DFT results

| formula | space group | functional | result |
|---|---|---|---|
| ZnAl | P6₃/mmc, No. 194 | DFT-r2SCAN | principal plasma energy ratio ħω_p,mid/ħω_p,max 1; solar absorptance of a flat surface 9 %; luminous transmittance in daylight (10 nm film) 9 %; negative of the ratio of the real to the imaginary part of the permittivity at 633 nm 2.76; R(633 nm) 92 %; reflectance contrast between polarisations at 633 nm 3 points |
| ScHfTi₂Sb₂ | I4mm, No. 107 | DFT-r2SCAN | principal plasma energy ratio ħω_p,mid/ħω_p,max 0.77; solar absorptance of a flat surface 47 %; luminous transmittance in daylight (200 nm film) 0.00 %; negative of the ratio of the real to the imaginary part of the permittivity at 555 nm 0.00; R(555 nm) 48 %; reflectance contrast between polarisations at 555 nm 5 points |
| Ti₂InN | P6₃/mmc, No. 194 | DFT-r2SCAN | principal plasma energy ratio ħω_p,mid/ħω_p,max 1; solar absorptance of a flat surface 46 %; luminous transmittance in daylight (10 nm film) 21 %; negative of the ratio of the real to the imaginary part of the permittivity at 633 nm 0.00; R(633 nm) 53 %; reflectance contrast between polarisations at 633 nm 6 points |